Compound	Symmetry	System	Method	Density of states within about 0.4 eV of the Fermi energy [states/eV per atom]
monoclinic Ge₇Mn₂Y₃	P2/m, No. 10	neutral Ge-on-Mn antisite (Ge_Mn), 24-atom cell	DFT (r2SCAN)	0.524
Pt4S2Se3Te3	Pm	neutral Se vacancy (site 1 of 3), 24-atom cell	hybrid DFT (HSE06)	0.215